First-principles data

r2SCAN gives Mg2Rh3Ir3B4 in Pm a volume of the unit cell (Z = 1) of 150.5 Å³.
PBEsol predicts that Sr2Rh2Pd intermetallic in Immm has a volume of the unit cell of 220.7 Å³ and a number of formula units Z of 2.
r2SCAN predicts that Sc2IrAgAl4 in Amm2 has a conventional cell volume of 280.4 Å³ and a number of formula units Z of 2.
r2SCAN predicts that InTlNb12Si4C6 in P-6 has a cell volume V of 351.4 Å³ and a number of atoms in the cell of 24.
LDA predicts that SnPbSTe in R3m has a volume of the conventional unit cell (hexagonal axes, 12 atoms) of 327.7 Å³.
PBEsol gives sodium yttrium sulfide in R-3m a volume of the conventional unit cell (hexagonal axes) of 265.0 Å³ and a number of atoms in the cell of 12.
r2SCAN predicts that Fe5Ni6Si (iron nickel silicide) in Pmmm has a cell volume V of 132.7 Å³, a number of formula units Z of 1 and a volume per atom of 11.06 Å³.
PBEsol gives Ni4GaGe3 (nickel gallium germanide) in R3 a volume of the unit cell (hexagonal axes) of 299.0 Å³ and a number of formula units Z of 3.
HSE12 predicts that Y4C2SSe in P-6m2 has a unit cell volume of 156.8 Å³, a number of atoms in the cell of 8 and a volume per atom of 19.59 Å³.
r2SCAN predicts that Ba3ScInN4 (barium scandium indium nitride) in Pmm2 has a volume of the conventional unit cell (36 atoms) of 844.6 Å³.
r2SCAN gives Ca3Ni4In4 intermetallic in I-43m a volume of the conventional unit cell (22 atoms) of 463.4 Å³ and a volume per atom of 21.06 Å³.
MACE-MPA-0 (machine-learned potential) gives BaAgNiP2 (barium silver nickel phosphide) in I-4m2 (remark: doubtful: it relaxed to a cell whose proportions differ from the given one's by over 8%) a volume of the conventional unit cell (Z = 2) of 210.4 Å³ and a volume per atom of 21.04 Å³.
PBEsol predicts that PbThK2SeS3 in Pm has a cell volume V (Z = 1) of 228.5 Å³.
r2SCAN gives ferroelectric KDA a conventional cell volume (64 atoms) of 835.2 Å³ and a volume per atom of 13.05 Å³.
WC predicts that Hf2OCl5 in I4/mmm has a unit cell volume (Z = 2) of 425.4 Å³.
r2SCAN gives Er7Ni2Te2 (erbium nickel telluride) in Imm2 a cell volume of 558.1 Å³ and a number of formula units Z of 2.
MACE-MPA-0+D3(BJ) (machine-learned potential) predicts that H2HgNBr in Pmma has a cell volume V (10 atoms) of 170.4 Å³ and a volume per atom of 17.04 Å³.
r2SCAN+rVV10 predicts that KCoO2 (potassium cobalt oxide) in P4/nmm has a volume of the unit cell (8 atoms) of 111.6 Å³.
PET-OMat-S (machine-learned potential) gives hafnium monosilicide in P6_3/mmc a volume of the unit cell of 80.36 Å³ and a number of formula units Z of 2.
r2SCAN predicts that InGa2AlAs4 (indium gallium aluminum arsenide) in I-4 has a cell volume V of 385.7 Å³ and a number of formula units Z of 2.
r2SCAN predicts that Hf20Zr6CoC27 (hafnium zirconium cobalt carbide) in Fm-3m has a unit cell volume of 2698 Å³, a number of atoms in the cell of 216 and a volume per atom of 12.49 Å³.
r2SCAN predicts that AgTiF6 (silver titanium fluoride) in P-1 has a volume of the conventional unit cell of 110.8 Å³ and a number of atoms in the cell of 8.
PET-OMat-S (machine-learned potential) predicts that Ba4P2IBr in P2/m has a unit cell volume of 320.3 Å³ and a number of formula units Z of 1.
vdW-DF2 gives Sc6In2O in Fm-3m a unit-cell volume (36 atoms) of 759.1 Å³.